Simulation summary

r²SCAN+rVV10 run on rhombohedral TiVN₂ in #166, [11-20] axis strained uniaxially by +2.4% finished: near-Fermi-level density of states (DOS, window half-width ≈ 0.2 eV) = 0.548 states/eV per atom, average Fermi velocity = 4.465 10⁵ m/s
rMS-RPBEl run on TaZn3 in P-6m2 finished: near-Fermi-level density of states (DOS, window half-width ≈ 0.2 eV) = 0.511 states/eV per atom, average Fermi velocity = 5.375 10⁵ m/s
r2SCAN run on tetragonal Pb₅Bi₂O₂ in #123, keeping the Ba₅Bi₂O₂ lattice (remark: doubtful) finished: near-Fermi-level density of states (DOS, window half-width ≈ 0.2 eV) = 0.113 states/eV per atom
HSE06 run on (0001)-oriented rhombohedral Fe₄CoAl₂ surface in #166, 11.5 Å thick layer finished: near-Fermi-level density of states (DOS, window half-width ≈ 0.2 eV) = 0.330 states/eV per atom, spin polarization P close to the Fermi level = -20.10 %, largest single-site spin moment (m_max) = 3.061 μB
r2SCAN run on orthorhombic HfMoWN₃ in #44, at a pressure of 7.5 GPa finished: near-Fermi-level density of states (DOS, window half-width ≈ 0.2 eV) = 0.473 states/eV per atom
optB88-vdW run on trigonal Fe₂Co₃Si in #164 finished: near-Fermi-level density of states (DOS, window half-width ≈ 0.2 eV) = 0.997 states/eV per atom, spin polarization P close to the Fermi level = -62.55 %, largest single-site spin moment (m_max) = 2.704 μB
rSCAN run on tetragonal Ba₂AgAu₄Sb₃ in #115 finished: near-Fermi-level density of states (DOS, window half-width ≈ 0.2 eV) = 0.277 states/eV per atom
optB88-vdW run on NbMoPd in P4/nmm finished: near-Fermi-level density of states (DOS, window half-width ≈ 0.2 eV) = 0.747 states/eV per atom